InRhPuO₆ (P3̄1c, trigonal) / DFT-r2SCAN / volume of the unit cell (18 atoms) 223.2 Å³
Nb₂VMo (P4/mmm, tetragonal) / vdW-DF3-opt1 / volume of the unit cell 63.60 Å³ / number of formula units Z 1 / volume per atom 15.90 Å³